formula; symmetry; system; method; remark; surface energy [J/m²]
NiIr₂; Immm; (001) slab, treated as non-magnetic; r2SCAN; -; 2.8
AgCuZnSnTe4; I-4; (110) surface; r2SCAN+rVV10; -; 0.7
Sn₂TeSe₆; C2/m; (201̄) slab, top layer 3 Se, then Sn₂Te; r2SCAN+rVV10; -; 0.1
ordered Cd₀.₂₅Zn₀.₇₅Sb₂; P2₁; (013) slab; r2SCAN+rVV10; may be polar; 0.6
PdAs₂O₆; P3̄1m; (0001) slab; r2SCAN; -; 0.9
Ag2CuTaTe4; P-42m; (100) surface; r2SCAN+rVV10; -; 0.4
Fr3FeF6; Fm-3m; (110) surface, 10.1 Å film; r2SCAN+rVV10; -; 0.4
RbIn4; I4/mmm; (102) surface; r2SCAN; -; 0.5
yttrium aluminium monoclinic (Y₄Al₂O₉); -; (201̄) slab, top layer Y₄Al₂O₉, then Y₄Al₂O₉; r2SCAN; -; 1.4
Sc₂RhB₆; Pbam; (041) slab, top layer B, then RhB₂; r2SCAN; -; 2.2
Zr₃CdO; Cmcm; (130) slab; r2SCAN; -; 1.6
Cu₆Mg₃Zn₄Al₄Se₁₆; P1; (100) slab; r2SCAN; -; 0.5
InGaAsSb; Cm; (010) slab, thickness t = 6.5 Å; r2SCAN; -; 0.5
Ti8C3N2; R-3m; (01-15) surface; r2SCAN; -; 2.5
Y₄C₅; Pbam; (110) slab, top layer C, then C and Y; r2SCAN; -; 1.1
Mn₂TiSn; Fm3̄m; (310) slab; r2SCAN; -; 1.5
Ni₄Zn; I4/m; (100) slab, thickness t = 8.3 Å; HSE06; doubtful: it includes the strain energy of another functional's geometry; 1.5
PaNi₃; P6₃/mmc; (101̄1) slab, treated as non-magnetic; r2SCAN; -; 1.8
PbBiFeTiO₆; R3; (011̄2) slab; r2SCAN+U; -; 0.8
LaPdAs; P6₃/mmc; (112̄0) slab, thickness t = 4.4 Å; r2SCAN; -; 1.1
KCo₂Ge₂; I4/mmm; (001) slab; r2SCAN; -; 0.4
OsAsSe; P2₁/c; (100) slab; r2SCAN+rVV10; -; 1.2
AsOCl; P212121; (301) surface; r2SCAN+rVV10; -; 0.2
Ba₂YInTe₅; Cmc2₁; (010) slab; r2SCAN; -; 0.3